- AgAlTe2(110) covered by ferroelectric orthorhombic HfO2(110): r²SCAN+rVV10 work of separation 1.08 J m⁻², minimum atom–atom distance between film and substrate 1.69 Å, interface dipole -1.86 eV
- ZnAs2(100) covered by BiOCl(001): r²SCAN+rVV10 work of separation 0.329 J m⁻², minimum atom–atom distance between film and substrate 3.37 Å, interface dipole 0.464 eV
- Ia-3 La2O3(110) on I4/mcm SrS2(100): r²SCAN+rVV10 work of separation 0.77 J m⁻², minimum atom–atom distance between film and substrate 2.36 Å, interface dipole -1.62 eV
- GaP(110) covered by TiN(100): r²SCAN+rVV10 (remark: this method failed a lab check: work of separation) work of separation 0.897 J m⁻²